Simulation summary

With DFT (r2SCAN), we obtain for Ba₂GaNbO₆ in #225 a mean linear thermal expansion coefficient at 300 K of 9.138 10⁻⁶/K, a mean Grüneisen parameter at 300 K of 1.813, a heat capacity at constant pressure at 300 K of 205.9 J/(mol K) and an entropy at 298.15 K of 217.0 J/(mol K). With DFT (r2SCAN), we obtain for CrSbTe in #198 a vibrational entropy (50 K) of 12.9 J/(mol K), a vibrational entropy (100 K) of 39.9 J/(mol K), a vibrational entropy (200 K) of 82.2 J/(mol K), a vibrational entropy (298 K) of 110.1 J/(mol K), a vibrational entropy (600 K) of 161.1 J/(mol K) and a vibrational entropy (1000 K) of 198.9 J/(mol K). With DFT (r2SCAN), we obtain for CaNiAs₂ in #129 an energy above hull of 48 meV/atom, a cohesive energy of 3.87 eV/atom, a states at Fermi level of 0.52 per eV per atom, an unenhanced Sommerfeld coefficient of 4.88 mJ/(mol K²) and a density of 5.39 g/cm³. With DFT (r2SCAN), we obtain for Mg₂AuGa in #123 an energy above hull of 35 meV/atom, a cohesive energy of 2.79 eV/atom, a states at Fermi level of 0.29 per eV per atom, an unenhanced Sommerfeld coefficient of 2.76 mJ/(mol K²), a density of 7.29 g/cm³ and a formation energy with spin-orbit coupling of -0.377 eV/atom. With DFT (r2SCAN), we obtain for V₂FePt₃ in #65 an energy above hull of 29 meV/atom, a cohesive energy of 5.74 eV/atom, a states at Fermi level of 0.59 per eV per atom, an unenhanced Sommerfeld coefficient of 8.28 mJ/(mol K²), a density of 14.45 g/cm³ and a formation energy with spin-orbit coupling of -0.554 eV/atom. With DFT (r2SCAN), we obtain for Dy2Fe2Si2C in C2/m a vibrational entropy (50 K) of 13.3 J/(mol K), a vibrational entropy (100 K) of 49.7 J/(mol K), a vibrational entropy (200 K) of 121.8 J/(mol K), a vibrational entropy (298 K) of 177.1 J/(mol K), a vibrational entropy (600 K) of 288.4 J/(mol K) and a vibrational entropy (1000 K) of 375.2 J/(mol K). With r²SCAN+D4, harmonic, at constant volume, we obtain for Nb₂S in #129 a harmonic heat capacity at 298 K by r2SCAN of 68.1 J/(mol K). With PBEsol+DMFT, we obtain for PdPt₃Ag in #15 an electronic heat capacity coefficient γ of 19.330 mJ/(mol K²).